DFT-HSE06 gives a disordered solid solution of LaAs$_{0.25}$V$_{0.75}$O$_{4}$ in P2$_{1}$/c a calculated SOC-corrected band gap of 5.23 eV, a calculated minimum direct energy gap of 5.38 eV and a calculated band-gap bowing of 2.58 eV.
DFT-r2SCAN gives orthorhombic Cu$_{3}$MgPt$_{4}$ in Pmma a calculated SOC-corrected band gap of 0.00 eV.
DFT-HSE06 gives a random alloy of In0.75Sc0.25N in P63mc a calculated SOC-corrected band gap of 1.78 eV.
DFT-HSE06 predicts that tetragonal BiGaPd$_{5}$ in P4/mmm has a calculated SOC-corrected band gap of 0.00 eV.
DFT-r2SCAN gives orthorhombic AsTeTi in Immm a calculated SOC-corrected band gap of 0.00 eV.
DFT-HSE06 gives cubic CdS in F$\bar{4}$3m a calculated SOC-corrected band gap of 2.11 eV. As measured, it has a band gap of 2.4 eV (zincblende, 300 K, direct).
DFT-r2SCAN gives CaPtGa3 in Cmcm a calculated SOC-corrected band gap of 0.00 eV.
DFT-r2SCAN predicts that trigonal Au$_{3}$MgY$_{2}$ in P$\bar{3}$m1 has a calculated SOC-corrected band gap of 0.00 eV.
DFT-HSE06 predicts that Au2TeSe in Cm has a calculated SOC-corrected band gap of 0.00 eV.
r2SCAN+rVV10 predicts that monoclinic MnTe$_{4}$Ti in P2/m has a calculated SOC-corrected band gap of 0.00 eV.